Calculated properties

We ran r2SCAN with HSE06 band edges on N at the O position in trigonal strontium calcium oxide (Sr₂CaO₃) [P3̄m1] (Wyckoff position 2d (1/3, 2/3, 0.85), most favorable growth conditions for the defect) and found that its E_f(q = +2, EF = E_VBM) is -0.87 eV, its E_f(q = +1, EF = E_VBM) is -0.11 eV, its E_f(q = 0, EF = E_VBM) is 1.08 eV and its E_f(q = -1, EF = E_VBM) is 3.62 eV.

When Mg at the Al position in hexagonal silver aluminate [P6₃/mmc] (at the chemical potentials of the host's decomposition phases) is calculated with r2SCAN with HSE06 band edges (remark: further charges may be stable), the E_f(q = -1, EF = E_VBM) is 2.08 eV.

We ran r2SCAN with HSE06 band edges on a Cu-on-Sc antisite defect in orthorhombic strontium copper scandium sulfide (SrCuScS₃) [Cmcm] (Δμ at the growth limit of lowest defect ΔHf) (remark: further charges may be stable) and found that its E_f(q = 0, EF = E_VBM) is 1.94 eV, its E_f(q = -1, EF = E_VBM) is 1.94 eV and its E_f(q = -2, EF = E_VBM) is 2.72 eV.

We ran r2SCAN+rVV10 with HSE06 band edges on an O self-interstitial in rhombohedral bismuth tungsten oxide (Bi₆WO₁₂) [R3̄] (Δμ at the growth limit of lowest defect ΔHf) and found that its E_f(q = +2, EF = E_VBM) is 0.99 eV, its E_f(q = +1, EF = E_VBM) is 1.66 eV, its E_f(q = 0, EF = E_VBM) is 1.75 eV, its E_f(q = -1, EF = E_VBM) is 2.79 eV and its E_f(q = -2, EF = E_VBM) is 4.59 eV.

When a Ga vacancy defect in orthorhombic calcium selenogallate [Fddd] (lattice site 32h, frac. coords 0.08 0.3 0.25, in the growth limit where the defect forms most readily) is calculated with r2SCAN with HSE06 band edges (remark: further charges may be stable), the E_f(q = +2, EF = E_VBM) is 0.58 eV, the E_f(q = +1, EF = E_VBM) is 1.00 eV, the E_f(q = -1, EF = E_VBM) is 3.32 eV, the E_f(q = -2, EF = E_VBM) is 4.59 eV and the E_f(q = -3, EF = E_VBM) is 6.43 eV.

We ran r2SCAN with HSE06 band edges on N at the S position in monoclinic Cu₂In₂TeS₃ [C2] (2b site (0, 0.2, 0.5), under growth conditions most favorable to the defect) and found that its E_f(q = 0, EF = E_VBM) is 2.98 eV and its E_f(q = -1, EF = E_VBM) is 3.15 eV.

We ran r2SCAN with HSE06 band edges on Mg at the Ga position in monoclinic gallium oxide (Wyckoff 4i, x = 0.34, y = 0, z = 0.19, growth conditions giving the defect its lowest formation energy) (remark: further charges may be stable) and found that its E_f(q = +1, EF = E_VBM) is 2.18 eV, its E_f(q = 0, EF = E_VBM) is 1.83 eV and its E_f(q = -1, EF = E_VBM) is 3.10 eV.

We ran r2SCAN with HSE06 band edges on an I vacancy defect in orthorhombic Ra₂B₅O₉I [Pnn2] (2b site (0, 0.5, -0.13), under growth conditions most favorable to the defect) and found that its E_f(q = +1, EF = E_VBM) is -2.77 eV, its E_f(q = 0, EF = E_VBM) is 0.78 eV and its E_f(q = -1, EF = E_VBM) is 5.87 eV.

When an O self-interstitial in orthorhombic perovskite yttrium cobaltite (at the chemical potentials of the host's decomposition phases) is calculated with r2SCAN with HSE06 band edges (remark: further charges may be stable), the E_f(q = 0, EF = E_VBM) is 3.53 eV.

We ran r2SCAN with HSE06 band edges on Cl at the O position in tetragonal calcium chromate [I4₁/amd] (Δμ at the growth limit of lowest defect ΔHf) and found that its E_f(q = +1, EF = E_VBM) is -0.23 eV, its E_f(q = 0, EF = E_VBM) is 2.07 eV and its E_f(q = -1, EF = E_VBM) is 6.03 eV.

We ran r2SCAN with HSE06 band edges on a H interstitial in rhombohedral zinc aluminum oxide (ZnAl₁₀O₁₆) [R3m] (Δμ at the growth limit of lowest defect ΔHf) (remark: further charges may be stable) and found that its E_f(q = +1, EF = E_VBM) is -2.57 eV and its E_f(q = -1, EF = E_VBM) is 7.37 eV.

We ran r2SCAN with HSE06 band edges on a Se-on-Te antisite defect in monoclinic Cu₂HfTe₂Se [C2/m] (Wyckoff 4i, x = 0.42, y = 0, z = 0.63, growth conditions giving the defect its lowest formation energy) and found that its E_f(q = 0, EF = E_VBM) is 0.16 eV.

When N at the Te position in tetragonal AgIn₃P₂Te₂ [P4̄m2] (Δμ at the growth limit of lowest defect ΔHf) is calculated with r2SCAN+rVV10 with HSE06 band edges (remark: further charges may be stable), the E_f(q = 0, EF = E_VBM) is 2.91 eV and the E_f(q = -1, EF = E_VBM) is 3.27 eV.

We ran r2SCAN with HSE06 band edges on Mg at the Y position in tetragonal yttrium tantalate [I4₁/a] (Δμ at the growth limit of lowest defect ΔHf) and found that its E_f(q = +1, EF = E_VBM) is 1.68 eV and its E_f(q = -1, EF = E_VBM) is 3.67 eV.

When a H interstitial in tetragonal Ag₂CdSiTe₄ [I4̄2m] (Δμ at the growth limit of lowest defect ΔHf) is calculated with r2SCAN+rVV10 with HSE06 band edges, the E_f(q = +1, EF = E_VBM) is 1.19 eV and the E_f(q = -1, EF = E_VBM) is 2.10 eV.

We ran r2SCAN with HSE06 band edges on Pr at the Sr position in trigonal SrGeTeO₆ [P312] (Δμ at the growth limit of lowest defect ΔHf) (remark: further charges may be stable) and found that its E_f(q = +1, EF = E_VBM) is -3.18 eV and its E_f(q = -1, EF = E_VBM) is 6.31 eV.

When Eu at the In position in tetragonal copper magnesium indium sulfide (CuMg₂InS₄) [I4̄2m] (Δμ at the growth limit of lowest defect ΔHf) is calculated with r2SCAN with HSE06 band edges, the E_f(q = +1, EF = E_VBM) is 1.63 eV, the E_f(q = 0, EF = E_VBM) is 1.40 eV and the E_f(q = -1, EF = E_VBM) is 2.98 eV.

When B at the C position in tetragonal Al₂CS [I4̄2d] (Δμ at the growth limit of lowest defect ΔHf) is calculated with r2SCAN with HSE06 band edges, the E_f(q = +3, EF = E_VBM) is 1.66 eV, the E_f(q = +2, EF = E_VBM) is 1.06 eV, the E_f(q = +1, EF = E_VBM) is 1.20 eV, the E_f(q = 0, EF = E_VBM) is 2.02 eV and the E_f(q = -1, EF = E_VBM) is 3.65 eV.

When C at the O position in hexagonal Ta₆O₁₃(TeO₃)₂ [P6₃/m] (Wyckoff 12i, x = 0.06, y = 0.63, z = 0.56, growth conditions giving the defect its lowest formation energy) is calculated with r2SCAN+rVV10 with HSE06 band edges (remark: further charges may be stable), the E_f(q = +1, EF = E_VBM) is 4.39 eV, the E_f(q = 0, EF = E_VBM) is 6.39 eV and the E_f(q = -1, EF = E_VBM) is 8.38 eV.

We ran r2SCAN with HSE06 band edges on a N-on-B antisite defect in orthorhombic Sr₂BN₂F [Pnma] (Δμ at the growth limit of lowest defect ΔHf) and found that its E_f(q = +1, EF = E_VBM) is 0.28 eV, its E_f(q = -1, EF = E_VBM) is 4.67 eV and its E_f(q = -2, EF = E_VBM) is 8.44 eV.

We ran r2SCAN+rVV10 with HSE06 band edges on a Se vacancy defect in tetragonal ordered Hg₀.₅Zn₀.₅Se [I4̄2d] (Δμ at the growth limit of lowest defect ΔHf) and found that its E_f(q = +2, EF = E_VBM) is 0.47 eV, its E_f(q = 0, EF = E_VBM) is 1.46 eV, its E_f(q = -1, EF = E_VBM) is 2.99 eV and its E_f(q = -2, EF = E_VBM) is 4.13 eV.

When Mg on Y's site in RbYO2 [R-3m] (in the growth that favours it most) is calculated with r2SCAN with HSE06 band edges, the E_f(q = +1, EF = E_VBM) is 1.41 eV, the E_f(q = 0, EF = E_VBM) is 1.85 eV and the E_f(q = -1, EF = E_VBM) is 3.11 eV.

When F on S's site in Ag2B2SeS3 [C2] (site 4c at 0.26 0.22 0.35, in the growth that favours it most) is calculated with r2SCAN with HSE06 band edges, the E_f(q = +1, EF = E_VBM) is -0.17 eV, the E_f(q = 0, EF = E_VBM) is 1.32 eV and the E_f(q = -1, EF = E_VBM) is 3.67 eV.

We ran r2SCAN with HSE06 band edges on As at the O position in wurtzite zinc oxide (Δμ at the growth limit of lowest defect ΔHf) (remark: further charges may be stable) and found that its E_f(q = +3, EF = E_VBM) is -0.39 eV, its E_f(q = +2, EF = E_VBM) is 0.61 eV, its E_f(q = +1, EF = E_VBM) is 1.41 eV, its E_f(q = 0, EF = E_VBM) is 2.82 eV and its E_f(q = -1, EF = E_VBM) is 4.82 eV.

We ran r2SCAN with HSE06 band edges on Cl at the O position in CaFe2O4-type strontium scandate (growth environment most conducive to this defect, lattice site 4c (0.29, 0.25, 0.84)) (remark: further charges may be stable) and found that its E_f(q = +1, EF = E_VBM) is -1.71 eV and its E_f(q = 0, EF = E_VBM) is 2.90 eV.

We ran r2SCAN with HSE06 band edges on N on P's site in Cu4SiP8 [I41/a] (site 16f at 0.09 0.14 0.37, in the growth that favours it most) and found that its E_f(q = 0, EF = E_VBM) is 2.44 eV and its E_f(q = -2, EF = E_VBM) is 6.42 eV.

We ran r2SCAN+rVV10 with HSE06 band edges on Se on Br's site in Ta3SBr7 [Cm] (site 4b at 0.18 0.25 0.27, in the growth that favours it most) and found that its E_f(q = +1, EF = E_VBM) is 0.32 eV, its E_f(q = 0, EF = E_VBM) is 0.35 eV and its E_f(q = -1, EF = E_VBM) is 1.28 eV.

When a Se self-interstitial in tetradymite-type Sb₂Te₂Se (Δμ at the growth limit of lowest defect ΔHf) is calculated with r2SCAN+rVV10 with HSE06 band edges (remark: further charges may be stable), the E_f(q = 0, EF = E_VBM) is 1.64 eV and the E_f(q = -2, EF = E_VBM) is 3.15 eV.

When interstitial H in WO3 [Pbcn] (in the growth that favours it most) is calculated with r2SCAN with HSE06 band edges, the E_f(q = +1, EF = E_VBM) is -2.48 eV and the E_f(q = 0, EF = E_VBM) is 0.40 eV.

When a N self-interstitial in monoclinic strontium thiocyanate [C2/c] (at the chemical potentials of the host's decomposition phases) is calculated with r2SCAN with HSE06 band edges, the E_f(q = -3, EF = E_VBM) is 13.02 eV.

We ran r2SCAN+rVV10 with HSE06 band edges on Ti at the Al position in trigonal dysprosium aluminum chloride (DyAl₃Cl₁₂) [P3₁12] (growth environment most conducive to this defect, lattice site 6c (0.03, 0.44, 0.27)) and found that its E_f(q = +1, EF = E_VBM) is -1.84 eV and its E_f(q = 0, EF = E_VBM) is 0.67 eV.

We ran r2SCAN with HSE06 band edges on vanadium at the Be position in monoclinic Be₂Si₂AsP₃ [C2] (Δμ at the growth limit of lowest defect ΔHf) (remark: further charges may be stable) and found that its E_f(q = +1, EF = E_VBM) is 0.84 eV, its E_f(q = 0, EF = E_VBM) is 2.05 eV and its E_f(q = -1, EF = E_VBM) is 4.04 eV.